Computed values

[r2SCAN with spin–orbit coupling] Ca2ZnPN [P21/m], p-type carriers: Seebeck coefficient at 600 K and a carrier concentration of 1e+18 cm⁻³ = 539 μV/K, Seebeck coefficient at 600 K and a carrier concentration of 1e+19 cm⁻³ = 343 μV/K, Seebeck coefficient at 600 K and a carrier concentration of 1e+20 cm⁻³ = 166 μV/K, Seebeck coefficient at 600 K and a carrier concentration of 1e+21 cm⁻³ = 42 μV/K
[HSE06 with spin–orbit coupling] rhombohedral Bi [R-3m], electrons: Seebeck coefficient at 600 K and a carrier concentration of 1e+18 cm⁻³ = -50 μV/K, Seebeck coefficient at 600 K and a carrier concentration of 1e+19 cm⁻³ = -69 μV/K, Seebeck coefficient at 600 K and a carrier concentration of 1e+20 cm⁻³ = -84 μV/K, Seebeck coefficient at 600 K and a carrier concentration of 1e+21 cm⁻³ = -81 μV/K
[HSE06 with spin–orbit coupling] monoclinic SiP2O7 [P21/c], electrons: Seebeck coefficient at 600 K and a carrier concentration of 1e+18 cm⁻³ = -503 μV/K, Seebeck coefficient at 600 K and a carrier concentration of 1e+19 cm⁻³ = -307 μV/K, Seebeck coefficient at 600 K and a carrier concentration of 1e+20 cm⁻³ = -132 μV/K
[HSE06 with spin–orbit coupling] SrLa2Se4 [I-42d], p-type carriers: Seebeck coefficient at 600 K and a carrier concentration of 1e+18 cm⁻³ = 626 μV/K, Seebeck coefficient at 600 K and a carrier concentration of 1e+19 cm⁻³ = 429 μV/K, Seebeck coefficient at 600 K and a carrier concentration of 1e+20 cm⁻³ = 246 μV/K, Seebeck coefficient at 600 K and a carrier concentration of 1e+21 cm⁻³ = 108 μV/K